Computed values

* titanium aluminum carbide (Ti$_{2}$AlC) in R3m: r2SCAN average imaginary part of the interband relative permittivity (800–2500 nm) 29
* La$_{8}$Sb$_{4}$AsSe$_{3}$ in R-3m: r2SCAN+rVV10 average imaginary part of the interband relative permittivity (800–2500 nm) 1.5
* tantalum molybdenum selenide (Ta$_{2}$MoSe$_{6}$) in C2/m: r2SCAN+rVV10 average imaginary part of the interband relative permittivity (800–2500 nm) 9.0
* intermetallic CaLaRh in P3m1: r2SCAN+rVV10 average imaginary part of the interband relative permittivity (800–2500 nm) 34
* intermetallic Cu$_{3}$Au$_{2}$Be$_{2}$ in C2/m: r2SCAN average imaginary part of the interband relative permittivity (800–2500 nm) 41
* barium gold tin germanide (BaAuSn$_{2}$Ge) in I4mm: r2SCAN average imaginary part of the interband relative permittivity (800–2500 nm) 28
* intermetallic YAg$_{2}$Zn$_{9}$ in R-3m: r2SCAN average imaginary part of the interband relative permittivity (800–2500 nm) 47
* lanthanum gallium nitride (La$_{7}$Ga$_{3}$N$_{2}$) in Cmmm: r2SCAN average imaginary part of the interband relative permittivity (800–2500 nm) 34
* Ba2Ca3Al5Si5 in P-6m2: r2SCAN average imaginary part of the interband relative permittivity (800–2500 nm) 13
* yttrium hafnium arsenide (Y$_{4}$HfAs$_{5}$) in I4/m: r2SCAN average imaginary part of the interband relative permittivity (800–2500 nm) 3.9
* Al$_{3}$Ir$_{2}$NiTi$_{2}$Zr in Amm2: r2SCAN average imaginary part of the interband relative permittivity (800–2500 nm) 36
* VRhIr4 in Cmmm: r2SCAN average imaginary part of the interband relative permittivity (800–2500 nm) 89
* intermetallic Mg$_{2}$Pd$_{5}$Bi in I4/mmm: r2SCAN average imaginary part of the interband relative permittivity (800–2500 nm) 41
* intermetallic FePdPtAu in P4mm: r2SCAN average imaginary part of the interband relative permittivity (800–2500 nm) 34
* intermetallic TaRh$_{3}$Ga$_{2}$ in P4/mmm: r2SCAN average imaginary part of the interband relative permittivity (800–2500 nm) 23
* strontium iridium phosphide (Sr$_{2}$IrP) in Amm2: r2SCAN+rVV10 average imaginary part of the interband relative permittivity (800–2500 nm) 11
* intermetallic MgPd$_{6}$Au$_{8}$ in R-3: r2SCAN average imaginary part of the interband relative permittivity (800–2500 nm) 32
* intermetallic Hf$_{5}$MnZn$_{4}$ in P4/mmm: r2SCAN average imaginary part of the interband relative permittivity (800–2500 nm) 27
* Th2Rh5Ge2 in P4/mmm: r2SCAN average imaginary part of the interband relative permittivity (800–2500 nm) 40
* palladium silver sulfide (Pd$_{4}$AgS) in C2/c: r2SCAN average imaginary part of the interband relative permittivity (800–2500 nm) 31
* Ag$_{4}$SbSe$_{4}$ in C2/m: r2SCAN+rVV10 average imaginary part of the interband relative permittivity (800–2500 nm) 8.7
* RhY$_{4}$Te$_{2}$Se in P2/m: r2SCAN+rVV10 average imaginary part of the interband relative permittivity (800–2500 nm) 14
* In$_{2}$Hf$_{4}$CN in P-3m1: r2SCAN average imaginary part of the interband relative permittivity (800–2500 nm) 25
* strontium tin silicide (Sr$_{3}$Sn$_{2}$Si$_{2}$) in Immm: r2SCAN average imaginary part of the interband relative permittivity (800–2500 nm) 16
* thulium nickel germanide (TmNiGe) in Pnma: r2SCAN average imaginary part of the interband relative permittivity (800–2500 nm) 18
* intermetallic RuIr$_{6}$Ga in P4/mmm: r2SCAN average imaginary part of the interband relative permittivity (800–2500 nm) 75
* scandium platinum germanide (ScPtGe) in Pnma: r2SCAN average imaginary part of the interband relative permittivity (800–2500 nm) 23
* YCoSi3 in Cmmm: r2SCAN average imaginary part of the interband relative permittivity (800–2500 nm) 21
* Zr2NbSn in P4/mmm: r2SCAN average imaginary part of the interband relative permittivity (800–2500 nm) 36
* Mg5Sn6 in C2/m: r2SCAN average imaginary part of the interband relative permittivity (800–2500 nm) 22
* monoclinic Ce2NbWN6 in P2_1/c, no. 14: r2SCAN average imaginary part of the interband relative permittivity (800–2500 nm) 12
* Y$_{8}$Si$_{3}$PTe$_{3}$ in R-3m: r2SCAN+rVV10 average imaginary part of the interband relative permittivity (800–2500 nm) 10